Calculated properties

Compound; Symmetry; Theory; Largest principal refractive index at 1310 nm
Al2SiTe; I-42d, #122; r2SCAN with the gap of HSE06, with independent particles; 3.14